DFT results

compound & space group & method & reflectance (λ = 450 nm) [%] & reflectance (λ = 550 nm) [%] & reflectance (λ = 633 nm) [%] & reflectance (λ = 650 nm) [%] \\
\hline
MoTiVZn & P4mm, tetragonal & r2SCAN & 56 & 58 & 60 & 59 \\
Nb$_{5}$Si & Cmmm, orthorhombic & r2SCAN & 51 & 59 & 63 & 64 \\
Cu$_{2}$In$_{3}$Mg$_{3}$Rh & P$\bar{6}$2m, hexagonal & r2SCAN & 67 & 64 & 65 & 68 \\
Au$_{2}$Ge$_{2}$SrY & P$\bar{3}$m1, trigonal & r2SCAN & 35 & 51 & 56 & 59 \\
Fe2AlSi & P4/mmm & r2SCAN & 41 & 50 & 46 & 45 \\
YBiPdSe3 & Cmcm & r²SCAN+rVV10 & 44 & 44 & 44 & 44 \\
AgAu7Ga2Sb2 & I4/mmm & r2SCAN & 72 & 80 & 80 & 80 \\
Hf$_{4}$MnZn$_{3}$ & P4/mmm, tetragonal & r2SCAN & 52 & 53 & 55 & 55 \\
AgAu$_{5}$Mg$_{6}$ & Cmmm, orthorhombic & r2SCAN & 87 & 87 & 85 & 85 \\
ordered Sr$_{1.5}$Ca$_{1.5}$Ag$_{2}$ & Amm2, orthorhombic & r2SCAN & 63 & 65 & 71 & 73 \\
YNi3Si & P4mm & r2SCAN & 57 & 61 & 63 & 63 \\
Ca$_{2}$Pd$_{3}$Sn$_{4}$Zn & P$\bar{4}$m2, tetragonal & r2SCAN & 36 & 54 & 65 & 66 \\
CaMg3Pd & Cmmm & r2SCAN & 69 & 73 & 76 & 76 \\
Au$_{2}$GaSr$_{6}$ & Fmmm, orthorhombic & r²SCAN+rVV10 & 51 & 69 & 64 & 63 \\
TiPd6Tl & P4/mmm & r2SCAN & 65 & 67 & 63 & 63 \\
Al$_{2}$AuZr$_{2}$ & C2/m, monoclinic & r2SCAN & 45 & 47 & 53 & 54 \\
Ga$_{4}$LaNiPd$_{2}$ & R$\bar{3}$m, rhombohedral & r2SCAN & 49 & 50 & 50 & 50 \\
GePd$_{2}$Sr & R$\bar{3}$m, rhombohedral & r2SCAN & 45 & 48 & 60 & 65 \\
GaPdSc$_{4}$Zn$_{2}$ & R$\bar{3}$m, rhombohedral & r2SCAN & 43 & 44 & 48 & 47 \\
Ga$_{6}$RuSr$_{2}$ & P$\bar{3}$m1, trigonal & r2SCAN & 58 & 62 & 66 & 66 \\
Sc4CS & Imma & r2SCAN & 32 & 39 & 41 & 41 \\
BCa$_{2}$Pt$_{6}$Si & R$\bar{3}$m, rhombohedral & r2SCAN & 53 & 55 & 55 & 55 \\
Ir$_{5}$Zr$_{3}$ & Cmmm, orthorhombic & r2SCAN & 52 & 54 & 55 & 55 \\
pentlandite nonacobalt octasulfide & - & r2SCAN & 60 & 62 & 56 & 55 \\